GdNiSi2 (Cmcm, No. 63) was studied in r2SCAN, where its Si 3p electron count per atom (filled states) equals 2.9 and its occupied Si 3p band center relative to the Fermi level equals -3.70 eV.
Within r2SCAN, Ca2LaAu2 (P21/m, No. 11) is found to have a La 5d electron count per atom (filled states) of 2.6, an occupied La 5d band center relative to the Fermi level of -1.87 eV, a La 4f electron count per atom (filled states) of 0.1, an occupied La 4f band center relative to the Fermi level of -2.35 eV, an Au 5d electron count per atom (filled states) of 9.7 and an occupied Au 5d band center relative to the Fermi level of -4.97 eV.
C13H13BrO3 (Cc, No. 9) was studied in r²SCAN+rVV10, where its C 2p electron count per atom (filled states) equals 2.8, its occupied C 2p band centre relative to the VBM equals -4.88 eV, its H 1s electron count per atom (filled states) equals 0.7, its occupied H 1s band centre relative to the VBM equals -5.56 eV, its O 2p electron count per atom (filled states) equals 4.4 and its occupied O 2p band centre relative to the VBM equals -3.87 eV.
Within r²SCAN+rVV10, C14H18Cl2N2 (C2, No. 5) is found to have a C 2p electron count per atom (filled states) of 2.8, an occupied C 2p band centre relative to the VBM of -4.37 eV, a H 1s electron count per atom (filled states) of 0.6, an occupied H 1s band centre relative to the VBM of -5.63 eV, a N 2p electron count per atom (filled states) of 3.9 and an occupied N 2p band centre relative to the VBM of -7.63 eV.
Within r2SCAN, Ca2Zn4GeSi3 (P-4m2, No. 115) is found to have a Zn 3d electron count per atom (filled states) of 9.9, an occupied Zn 3d band center relative to the Fermi level of -8.08 eV, a Ge 4s electron count per atom (filled states) of 1.7, an occupied Ge 4s band center relative to the Fermi level of -8.73 eV, a Ge 4p electron count per atom (filled states) of 3.4 and an occupied Ge 4p band center relative to the Fermi level of -3.85 eV.
Within r2SCAN, Ca2Pt4Zn3Ga (P-4m2) is found to have a Ga 4p electron count per atom (filled states) of 2.5 and an occupied Ga 4p band center relative to the Fermi level of -3.71 eV.
Sr6SbP2I3 (C2/m) was studied in r²SCAN+rVV10, where its I 5p electron count per atom (filled states) equals 5.7 and its occupied I 5p band centre relative to the VBM equals -3.76 eV.
Ba2AlSn2 (Ibam) was studied in r2SCAN, where its Ba 5p electron count per atom (filled states) equals 6.0, its occupied Ba 5p band center relative to the Fermi level equals -13.91 eV, its Al 3p electron count per atom (filled states) equals 2.2, its occupied Al 3p band center relative to the Fermi level equals -3.41 eV, its Sn 5s electron count per atom (filled states) equals 1.6 and its occupied Sn 5s band center relative to the Fermi level equals -6.72 eV.
CaVB4 (P6/mmm, No. 191) was studied in r2SCAN, where its V 3d electron count per atom (filled states) equals 3.8, its occupied V 3d band center relative to the Fermi level equals -2.95 eV, its B 2p electron count per atom (filled states) equals 2.7 and its occupied B 2p band center relative to the Fermi level equals -4.46 eV.
Tl2BaCaI6 (R3) was studied in r²SCAN+rVV10, where its Tl 6s electron count per atom (filled states) equals 2.0, its occupied Tl 6s band centre relative to the VBM equals -3.82 eV, its Tl 6p electron count per atom (filled states) equals 0.9, its Ba 5p electron count per atom (filled states) equals 6.0, its occupied Ba 5p band centre relative to the VBM equals -12.53 eV and its I 5p electron count per atom (filled states) equals 5.6.
Within r2SCAN, Sr5Au4Sn (P4/mmm, No. 123) is found to have an Au 5d electron count per atom (filled states) of 9.9, an occupied Au 5d band center relative to the Fermi level of -4.61 eV, a Sn 5s electron count per atom (filled states) of 1.8, an occupied Sn 5s band center relative to the Fermi level of -6.89 eV, a Sn 5p electron count per atom (filled states) of 3.5 and an occupied Sn 5p band center relative to the Fermi level of -1.53 eV.
Within r2SCAN, K2HgCdF6 (P21/c) is found to have a K 3p electron count per atom (filled states) of 6.0, an occupied K 3p band centre relative to the VBM of -10.76 eV, a Hg 5d electron count per atom (filled states) of 9.9, an occupied Hg 5d band centre relative to the VBM of -3.94 eV, a Cd 4d electron count per atom (filled states) of 9.9 and an occupied Cd 4d band centre relative to the VBM of -5.53 eV.
BaCaAgBi (F-43m) was studied in r²SCAN+rVV10, where its Bi 6p electron count per atom (filled states) equals 4.7 and its occupied Bi 6p band centre relative to the VBM equals -2.14 eV.
Ba4La2Cu6O13 (Fmmm, No. 69) was studied in r²SCAN+U, where its Cu 3d electron count per atom (filled states) equals 9.2, its occupied Cu 3d band centre relative to the VBM equals -3.63 eV, its O 2p electron count per atom (filled states) equals 5.1 and its occupied O 2p band centre relative to the VBM equals -2.16 eV.
Within r2SCAN, MnGeO (Imm2, No. 44) is found to have an O 2p electron count per atom (filled states) of 5.1 and an occupied O 2p band center relative to the Fermi level of -5.44 eV.
Nb2NiPd (P4/mmm, No. 123) was studied in r2SCAN, where its Nb 4d electron count per atom (filled states) equals 4.3, its occupied Nb 4d band center relative to the Fermi level equals -2.33 eV, its Ni 3d electron count per atom (filled states) equals 8.8, its occupied Ni 3d band center relative to the Fermi level equals -2.26 eV, its Pd 4d electron count per atom (filled states) equals 9.2 and its occupied Pd 4d band center relative to the Fermi level equals -3.60 eV.